{"compound": "IrCdCsCl6", "space_group": "P312", "method": "vdW-DF-cx", "cell volume V [Å³]": 276.9, "number of formula units Z": 1, "volume per atom [Å³]": 30.77}
{"compound": "MgNa2Cl4", "space_group": "Pbam", "method": "r²SCAN+rVV10", "volume of the conventional unit cell (14 atoms) [Å³]": 303.9, "volume per atom [Å³]": 21.71}
{"compound": "PbHfSe3", "space_group": "Cmcm", "method": "DFT-r2SCAN", "cell volume V [Å³]": 524.0, "number of atoms in the cell": 20}
{"compound": "Zr2YN3", "space_group": "P-3m1", "method": "vdW-DF2", "volume of the conventional unit cell (6 atoms) [Å³]": 81.48, "volume per atom [Å³]": 13.58}
{"compound": "Sc3SiC", "space_group": "P4/mbm", "method": "DFT-r2SCAN", "cell volume V (Z = 2) [Å³]": 172.6}
{"compound": "Ta3InS6", "space_group": "P-62m", "method": "DFT-r2SCAN", "cell volume V [Å³]": 228.1, "number of formula units Z": 1, "volume per atom [Å³]": 22.81}
{"compound": "ZrSrAs2", "space_group": "R-3m", "method": "PET-MAD-S 1.6 (machine-learned potential)", "volume of the conventional unit cell (hexagonal axes, 12 atoms) [Å³]": 299.9}
{"compound": "CsMnCmSe3", "space_group": "Cmcm", "method": "r²SCAN+rVV10", "cell volume [Å³]": 745.4, "number of atoms in the cell": 24, "volume per atom [Å³]": 31.06}